| formula | symmetry | functional | result |
|---|---|---|---|
| monoclinic Au2P2S6 | C2/m, No. 12 | r2SCAN+rVV10 | intraband plasma frequency 0.83 eV; root-mean-square Fermi velocity 2.33 ×10⁵ m/s; ρ0λ product 207 ×10⁻¹⁶ Ω m²; lowest plasma frequency ωp 0.33 eV; largest principal value of ωp 1.33 eV; resistivity × MFP along the best axis 95.8 ×10⁻¹⁶ Ω m² |
| tetragonal Sr2Ag4Zn3Sn | P-4m2, No. 115 | r2SCAN meta-GGA | intraband plasma frequency 4.62 eV; root-mean-square Fermi velocity 6.38 ×10⁵ m/s; ρ0λ product 16.0 ×10⁻¹⁶ Ω m²; lowest plasma frequency ωp 3.64 eV; largest principal value of ωp 5.04 eV; resistivity × MFP along the best axis 13.5 ×10⁻¹⁶ Ω m² |
| orthorhombic Y2ZnIn3 | Pmm2, No. 25 | r2SCAN meta-GGA | intraband plasma frequency 4.13 eV; root-mean-square Fermi velocity 5.86 ×10⁵ m/s; ρ0λ product 17.7 ×10⁻¹⁶ Ω m²; lowest plasma frequency ωp 3.70 eV; largest principal value of ωp 4.75 eV; resistivity × MFP along the best axis 13.9 ×10⁻¹⁶ Ω m² |
| orthorhombic Ti2Si | Pnma, No. 62 | r2SCAN meta-GGA | intraband plasma frequency 2.52 eV; root-mean-square Fermi velocity 2.16 ×10⁵ m/s; ρ0λ product 17.9 ×10⁻¹⁶ Ω m²; lowest plasma frequency ωp 1.92 eV; largest principal value of ωp 3.07 eV; resistivity × MFP along the best axis 12.0 ×10⁻¹⁶ Ω m² |
| orthorhombic La3SnS6 | Cmc2_1, No. 36 | r2SCAN+rVV10 | intraband plasma frequency 0.99 eV; root-mean-square Fermi velocity 2.82 ×10⁵ m/s; ρ0λ product 156 ×10⁻¹⁶ Ω m²; lowest plasma frequency ωp 0.14 eV; largest principal value of ωp 1.69 eV; resistivity × MFP along the best axis 53.7 ×10⁻¹⁶ Ω m² |
| rhombohedral La2Zn17 | R-3m, No. 166 | r2SCAN meta-GGA | intraband plasma frequency 4.02 eV; root-mean-square Fermi velocity 6.98 ×10⁵ m/s; ρ0λ product 22.1 ×10⁻¹⁶ Ω m²; lowest plasma frequency ωp 3.97 eV; largest principal value of ωp 4.11 eV; resistivity × MFP along the best axis 21.7 ×10⁻¹⁶ Ω m² |
| tetragonal ZrTaAs | I4/mmm, No. 139 | r2SCAN meta-GGA | intraband plasma frequency 4.29 eV; root-mean-square Fermi velocity 5.39 ×10⁵ m/s; ρ0λ product 15.0 ×10⁻¹⁶ Ω m²; lowest plasma frequency ωp 3.43 eV; largest principal value of ωp 4.66 eV; resistivity × MFP along the best axis 13.2 ×10⁻¹⁶ Ω m² |
| FeRhO4 | P21/c | r2SCAN+U | intraband plasma frequency 1.55 eV; root-mean-square Fermi velocity 1.85 ×10⁵ m/s; ρ0λ product 41.0 ×10⁻¹⁶ Ω m²; lowest plasma frequency ωp 1.29 eV; largest principal value of ωp 1.89 eV; resistivity × MFP along the best axis 30.4 ×10⁻¹⁶ Ω m² |
| tetragonal LaMn2Al2C | P4/mmm, No. 123 | r2SCAN meta-GGA | intraband plasma frequency 2.67 eV; root-mean-square Fermi velocity 3.39 ×10⁵ m/s; ρ0λ product 26.4 ×10⁻¹⁶ Ω m²; lowest plasma frequency ωp 2.37 eV; largest principal value of ωp 2.80 eV; resistivity × MFP along the best axis 25.3 ×10⁻¹⁶ Ω m² |
| orthorhombic LaMgIn2 | Cmcm, No. 63 | r2SCAN meta-GGA | intraband plasma frequency 3.42 eV; root-mean-square Fermi velocity 4.78 ×10⁵ m/s; ρ0λ product 21.6 ×10⁻¹⁶ Ω m²; lowest plasma frequency ωp 2.93 eV; largest principal value of ωp 3.83 eV; resistivity × MFP along the best axis 19.4 ×10⁻¹⁶ Ω m² |
| GdCoSi2 | Cmcm | r2SCAN meta-GGA | intraband plasma frequency 3.46 eV; root-mean-square Fermi velocity 4.26 ×10⁵ m/s; ρ0λ product 18.9 ×10⁻¹⁶ Ω m²; lowest plasma frequency ωp 2.18 eV; largest principal value of ωp 4.32 eV; resistivity × MFP along the best axis 13.1 ×10⁻¹⁶ Ω m² |
| Hf5MoN6 | C2/m | r2SCAN meta-GGA | intraband plasma frequency 5.16 eV; root-mean-square Fermi velocity 5.56 ×10⁵ m/s; ρ0λ product 11.1 ×10⁻¹⁶ Ω m²; lowest plasma frequency ωp 4.07 eV; largest principal value of ωp 6.52 eV; resistivity × MFP along the best axis 7.35 ×10⁻¹⁶ Ω m² |
| orthorhombic Cr3Mn5 | Cmmm, No. 65 | r2SCAN meta-GGA | intraband plasma frequency 4.60 eV; root-mean-square Fermi velocity 4.79 ×10⁵ m/s; ρ0λ product 12.5 ×10⁻¹⁶ Ω m²; lowest plasma frequency ωp 4.49 eV; largest principal value of ωp 4.72 eV; resistivity × MFP along the best axis 12.3 ×10⁻¹⁶ Ω m² |
| tetragonal ScHf2AuN | P4/mmm, No. 123 | r2SCAN meta-GGA | intraband plasma frequency 3.32 eV; root-mean-square Fermi velocity 4.76 ×10⁵ m/s; ρ0λ product 22.4 ×10⁻¹⁶ Ω m²; lowest plasma frequency ωp 2.57 eV; largest principal value of ωp 3.64 eV; resistivity × MFP along the best axis 18.9 ×10⁻¹⁶ Ω m² |
| cubic Rb4CoH6 | Im-3m, No. 229 | r2SCAN meta-GGA | intraband plasma frequency 2.21 eV; root-mean-square Fermi velocity 5.22 ×10⁵ m/s; ρ0λ product 52.3 ×10⁻¹⁶ Ω m² |
| hexagonal Y6NiGa2 | P-62m, No. 189 | r2SCAN meta-GGA | intraband plasma frequency 2.64 eV; root-mean-square Fermi velocity 3.28 ×10⁵ m/s; ρ0λ product 26.3 ×10⁻¹⁶ Ω m²; lowest plasma frequency ωp 1.40 eV; largest principal value of ωp 4.12 eV; resistivity × MFP along the best axis 11.6 ×10⁻¹⁶ Ω m² |
| monoclinic Ag5AuTe4 | C2/m, No. 12 | r2SCAN+rVV10 | intraband plasma frequency 2.43 eV; root-mean-square Fermi velocity 4.41 ×10⁵ m/s; ρ0λ product 39.1 ×10⁻¹⁶ Ω m²; lowest plasma frequency ωp 0.80 eV; largest principal value of ωp 2.95 eV; resistivity × MFP along the best axis 26.3 ×10⁻¹⁶ Ω m² |
| monoclinic Fe6RhIr3 | P2_1/m, No. 11 | r2SCAN meta-GGA | intraband plasma frequency 4.43 eV; root-mean-square Fermi velocity 4.75 ×10⁵ m/s; ρ0λ product 16.5 ×10⁻¹⁶ Ω m²; lowest plasma frequency ωp 4.32 eV; largest principal value of ωp 4.56 eV; resistivity × MFP along the best axis 15.9 ×10⁻¹⁶ Ω m² |
| tetragonal Y2HfIr4Ge3 | P-4m2, No. 115 | r2SCAN meta-GGA | intraband plasma frequency 3.04 eV; root-mean-square Fermi velocity 4.04 ×10⁵ m/s; ρ0λ product 22.3 ×10⁻¹⁶ Ω m²; lowest plasma frequency ωp 2.42 eV; largest principal value of ωp 3.31 eV; resistivity × MFP along the best axis 18.9 ×10⁻¹⁶ Ω m² |
| Cr3S4-type FeTi2S4 | C2/m | r2SCAN meta-GGA | intraband plasma frequency 2.10 eV; root-mean-square Fermi velocity 2.70 ×10⁵ m/s; ρ0λ product 32.5 ×10⁻¹⁶ Ω m²; lowest plasma frequency ωp 1.55 eV; largest principal value of ωp 2.44 eV; resistivity × MFP along the best axis 25.3 ×10⁻¹⁶ Ω m² |
| tetragonal Nb3VRu4 | P4/mmm, No. 123 | r2SCAN meta-GGA | intraband plasma frequency 4.95 eV; root-mean-square Fermi velocity 4.01 ×10⁵ m/s; ρ0λ product 9.11 ×10⁻¹⁶ Ω m²; lowest plasma frequency ωp 3.36 eV; largest principal value of ωp 5.58 eV; resistivity × MFP along the best axis 7.36 ×10⁻¹⁶ Ω m² |
| trigonal SrLaPt2Zn2 | P-3m1, No. 164 | r2SCAN meta-GGA | intraband plasma frequency 4.25 eV; root-mean-square Fermi velocity 4.55 ×10⁵ m/s; ρ0λ product 14.5 ×10⁻¹⁶ Ω m²; lowest plasma frequency ωp 3.41 eV; largest principal value of ωp 4.61 eV; resistivity × MFP along the best axis 13.1 ×10⁻¹⁶ Ω m² |
| hexagonal Ba5ZnAl5 | P-6m2, No. 187 | r2SCAN meta-GGA | intraband plasma frequency 1.36 eV; root-mean-square Fermi velocity 2.12 ×10⁵ m/s; ρ0λ product 62.6 ×10⁻¹⁶ Ω m²; lowest plasma frequency ωp 1.00 eV; largest principal value of ωp 1.51 eV; resistivity × MFP along the best axis 54.3 ×10⁻¹⁶ Ω m² |
| tetragonal YPd5Al | P4/mmm, No. 123 | r2SCAN meta-GGA | intraband plasma frequency 4.24 eV; root-mean-square Fermi velocity 6.47 ×10⁵ m/s; ρ0λ product 18.5 ×10⁻¹⁶ Ω m²; lowest plasma frequency ωp 4.08 eV; largest principal value of ωp 4.31 eV; resistivity × MFP along the best axis 18.4 ×10⁻¹⁶ Ω m² |
| FeIrAl2 | P4/mmm | r2SCAN meta-GGA | intraband plasma frequency 3.07 eV; root-mean-square Fermi velocity 5.65 ×10⁵ m/s; ρ0λ product 31.2 ×10⁻¹⁶ Ω m²; lowest plasma frequency ωp 2.81 eV; largest principal value of ωp 3.53 eV; resistivity × MFP along the best axis 25.2 ×10⁻¹⁶ Ω m² |
| orthorhombic Zn2Sn | Cmcm, No. 63 | r2SCAN meta-GGA | intraband plasma frequency 8.20 eV; root-mean-square Fermi velocity 12.7 ×10⁵ m/s; ρ0λ product 10.0 ×10⁻¹⁶ Ω m²; lowest plasma frequency ωp 7.66 eV; largest principal value of ωp 8.98 eV; resistivity × MFP along the best axis 9.04 ×10⁻¹⁶ Ω m² |
| Pd6AlGe | P4/mmm | r2SCAN meta-GGA | intraband plasma frequency 3.99 eV; root-mean-square Fermi velocity 3.63 ×10⁵ m/s; ρ0λ product 12.8 ×10⁻¹⁶ Ω m²; lowest plasma frequency ωp 3.95 eV; largest principal value of ωp 4.06 eV; resistivity × MFP along the best axis 12.0 ×10⁻¹⁶ Ω m² |
| LaYRh4Sn2 | P-6m2 | r2SCAN meta-GGA | intraband plasma frequency 3.87 eV; root-mean-square Fermi velocity 4.81 ×10⁵ m/s; ρ0λ product 16.6 ×10⁻¹⁶ Ω m²; lowest plasma frequency ωp 3.08 eV; largest principal value of ωp 4.20 eV; resistivity × MFP along the best axis 14.3 ×10⁻¹⁶ Ω m² |
| orthorhombic SrNi2Si2 | Fddd, No. 70 | r2SCAN meta-GGA | intraband plasma frequency 3.58 eV; root-mean-square Fermi velocity 3.86 ×10⁵ m/s; ρ0λ product 15.8 ×10⁻¹⁶ Ω m²; lowest plasma frequency ωp 3.44 eV; largest principal value of ωp 3.81 eV; resistivity × MFP along the best axis 14.5 ×10⁻¹⁶ Ω m² |
| trigonal NiPtGeO6 | P-31c, No. 163 | r2SCAN+U | intraband plasma frequency 1.70 eV; root-mean-square Fermi velocity 2.05 ×10⁵ m/s; ρ0λ product 37.5 ×10⁻¹⁶ Ω m²; lowest plasma frequency ωp 1.51 eV; largest principal value of ωp 2.04 eV; resistivity × MFP along the best axis 25.7 ×10⁻¹⁶ Ω m² |
| tetragonal BaRu4Ge4 | I4/m, No. 87 | r2SCAN meta-GGA | intraband plasma frequency 3.40 eV; root-mean-square Fermi velocity 5.15 ×10⁵ m/s; ρ0λ product 23.3 ×10⁻¹⁶ Ω m²; lowest plasma frequency ωp 3.34 eV; largest principal value of ωp 3.51 eV; resistivity × MFP along the best axis 21.4 ×10⁻¹⁶ Ω m² |
| tetragonal Cu2PS4 | I-42m, No. 121 | r2SCAN meta-GGA | intraband plasma frequency 1.98 eV; root-mean-square Fermi velocity 2.06 ×10⁵ m/s; ρ0λ product 28.2 ×10⁻¹⁶ Ω m²; lowest plasma frequency ωp 1.72 eV; largest principal value of ωp 2.09 eV; resistivity × MFP along the best axis 25.8 ×10⁻¹⁶ Ω m² |